orthorhombic Ag2GeSeTe2 (space group Cmc2_1) was studied in PBEsol, where its unit cell volume (24 atoms) equals 681.4 Å³.

trigonal Si2CGe (space group P3m1) was studied in LDA, where its unit cell volume equals 176.0 Å³ and its number of formula units Z equals 3.

trigonal Ru9Nb2Ta (space group P-3m1) was studied in PET-OMat-S (machine-learned potential), where its unit cell volume equals 177.9 Å³ and its number of formula units Z equals 1.

tetragonal TaN (space group I4_1md) was studied in SevenNet-l3i5 (machine-learned potential), where its unit cell volume (8 atoms) equals 87.50 Å³.

monoclinic Ag2LiRbSe2 (space group C2/m) was studied in PET-OMat-S (machine-learned potential), where its unit cell volume equals 403.2 Å³ and its number of atoms in the cell equals 12.

Within r²SCAN, orthorhombic LiHg9 (space group Pmmm) is found to have a unit cell volume (10 atoms) of 244.6 Å³.

Within PBE+D3, rutile SnO2 (space group P42/mnm) is found to have a unit cell volume (Z = 2) of 75.97 Å³.

Within r2SCAN+rVV10, orthorhombic SnLa3Si (space group Cmmm) is found to have a unit cell volume of 615.0 Å³, a number of formula units Z of 4 and a volume per atom of 30.75 Å³.

rhombohedral SnPbAs2 (space group R3m) was studied in PBE+D3(BJ), where its unit cell volume (hexagonal axes) equals 405.0 Å³ and its number of formula units Z equals 3.

monoclinic AuAgSr2 (space group P2_1/m) was studied in r²SCAN, where its unit cell volume equals 243.2 Å³ and its number of atoms in the cell equals 8.

Within PET-OMAD-S (machine-learned potential), orthorhombic Ca2SrAs2P (space group Amm2) is found to have a unit cell volume (Z = 4) of 629.0 Å³ and a volume per atom of 26.21 Å³.

tetragonal GaAlRh2Li4 (space group P-4m2) was studied in PBEsol, where its unit cell volume equals 105.6 Å³, its number of formula units Z equals 1 and its volume per atom equals 13.20 Å³.

Within PET-OMAD-S (machine-learned potential), monoclinic NbBa2Li3N4 (space group C2/c) is found to have a unit cell volume of 602.2 Å³ and a number of formula units Z of 4.

Within vdW-DF2, rhombohedral Al5In3As3Sb5 (space group R3m) is found to have a unit cell volume (hexagonal axes) of 1545 Å³, a number of formula units Z of 3 and a volume per atom of 32.19 Å³.

Within PBE, orthorhombic Hg3TlO2 (space group Pmma) is found to have a unit cell volume (Z = 2) of 335.4 Å³.

Within r²SCAN, orthorhombic Ga2In3AsSb4 (space group Imm2) is found to have a unit cell volume (20 atoms) of 625.2 Å³.

Within r2SCAN+rVV10, orthorhombic TaBiKCs4O3 (space group Cmc2_1) is found to have a unit cell volume (Z = 4) of 1522 Å³.

Within SevenNet-l3i5 (machine-learned potential), IrNi5 (space group P-62m) is found to have a unit cell volume of 69.05 Å³ and a number of atoms in the cell of 6.

Rb3La2AuS4 (space group P21/c) was studied in r2SCANh, where its unit cell volume equals 1296 Å³ and its number of formula units Z equals 4.

Within LDA, C15b Laves phase SnCu4Mg is found to have a unit cell volume of 326.5 Å³ and a number of atoms in the cell of 24.

Within PBEsol, trigonal Al3PAsSb (space group P3m1) is found to have a unit cell volume of 144.3 Å³ and a number of formula units Z of 1.

Within PBE, inverse Heusler CoFe2Ti is found to have a unit cell volume of 195.4 Å³ and a number of formula units Z of 4.

orthorhombic CdPtEu (space group Pnma) was studied in r²SCAN, where its unit cell volume (Z = 4) equals 276.7 Å³ and its volume per atom equals 23.06 Å³.

Within HSEsol, tetragonal AlIn2Sb3 (space group I-4m2) is found to have a unit cell volume (Z = 2) of 385.1 Å³.